Computed values

[learned potential, on a structure that it relaxed and DFT didn't] C40 niobium disilicide, (11-21) surface plane, slab: large: machine-learning force field (MLFF) adsorption energy ΔE_ads of F at a geometry relaxed only with the MLFF = -1.42 eV